Calculated properties

According to PBEsol, Be2ZnCd2SSe4 [#8] (Cm order with 67% unlike pairs) has a relative energy taking the Cm atomic ordering with 42% unlike-species pairs as zero of -5.970 meV/atom.